First-principles data

According to BEEF-vdW, Hg2SeTe in No. 156 (under uniaxial strain of +2.25% in the [1-100] direction) has a lowest optical phonon at the zone centre (negative if imaginary) of 13.79 cm⁻¹.
At the r2SCAN meta-GGA level, Ga5NP4 in No. 44 shows a lowest optical phonon at the zone centre (negative if imaginary) of 85.45 cm⁻¹, a mean lattice thermal conductivity at 300 K of 29.45 W/(m K) and a mean lattice thermal conductivity at 300 K with a single isotope of each element of 30.60 W/(m K).
At the r2SCAN meta-GGA level, GaAsS3Se in No. 1 shows a lowest optical phonon at the zone centre (negative if imaginary) of 67.74 cm⁻¹, a mean electronic relative permittivity of 5.766 and a long-wavelength refractive index (mean over directions) of 2.401.
At the r2SCAN meta-GGA level, lithium metaniobate in No. 99 shows a lowest optical phonon at the zone centre (negative if imaginary) of 181.9 cm⁻¹, a mean electronic relative permittivity of 4.260, a long-wavelength refractive index (mean over directions) of 2.064 and a birefringence (extraordinary less ordinary index) of -0.158. Experimentally, LiNbO3 (R3c) has an electronic permittivity of 4.5 (single crystal, at 1060 nm, square of refractive index at 1.06 um), a refractive index of 2.29 (at 633 nm, zero field) and a size of the birefringence of 0.0919 (single crystal, at 600 nm).
According to DFT (PBEsol), Al3GaN3P in No. 8 ((010) in-plane biaxial strain of -1.5%) has a lowest optical phonon at the zone centre (negative if imaginary) of 132.5 cm⁻¹.
According to DFT (PBEsol), TaTiC in No. 109 has a lowest optical phonon at the zone centre (negative if imaginary) of 136.4 cm⁻¹, a resistivity from phonons at 300 K (in the basal plane) of 27.67 μΩ cm, a resistivity from phonons at 300 K (along c) of 29.27 μΩ cm, an electron-phonon coupling constant λ of 0.360 and an electrons' mean free path at 300 K of 4.876 nm.
According to r2SCAN meta-GGA, TlK2AsBr6 in No. 146 has a lowest optical phonon at the zone centre (negative if imaginary) of 34.16 cm⁻¹, a mean electronic relative permittivity of 4.259 and a long-wavelength refractive index (mean over directions) of 2.064.
At the PET-MAD-S 1.6 (machine-learned potential) level, Sn7Se5Te2 in No. 166 shows a lowest optical phonon at the zone centre (negative if imaginary) of -38.42 cm⁻¹.
At the HSE06 hybrid DFT level, MnCd3Se4 in No. 160 (remark: not the ground state) shows a lowest optical phonon at the zone centre (negative if imaginary) of 29.60 cm⁻¹.
According to DFT (PBEsol), Mo3Cu in P2/m has a lowest optical phonon at the zone centre (negative if imaginary) of 55.53 cm⁻¹.
At the DFT (PBEsol) level, HfNbTa2N4 in No. 25 shows a lowest optical phonon at the zone centre (negative if imaginary) of 142.0 cm⁻¹, an electron-phonon coupling constant λ of 0.283 and an electrons' mean free path at 300 K of 6.633 nm.
At the DFT (PBEsol) level, Ba2HFI2 in P-4m2 (+1.6% uniaxial strain along [110]) shows a lowest optical phonon at the zone centre (negative if imaginary) of 63.25 cm⁻¹, a mean electronic relative permittivity of 4.363 and a long-wavelength refractive index (mean over directions) of 2.089.
At the DFT (PBEsol) level, manganese disilicide in No. 123 shows a lowest optical phonon at the zone centre (negative if imaginary) of 236.1 cm⁻¹.
At the DFT (PBEsol) level, NbTaSr2O7 in No. 8 ((001) in-plane biaxial strain of -3%) shows a lowest optical phonon at the zone centre (negative if imaginary) of 61.09 cm⁻¹, a mean electronic relative permittivity of 3.428 and a long-wavelength refractive index (mean over directions) of 1.851.
According to r2SCAN+D3(BJ), Sn3GeS2Se6 in P3m1 (+1.6% biaxial strain in the (0001) plane) has a lowest optical phonon at the zone centre (negative if imaginary) of 16.24 cm⁻¹.
According to DFT (PBEsol), tricalcium dinitride in No. 164 has a lowest optical phonon at the zone centre (negative if imaginary) of 121.1 cm⁻¹.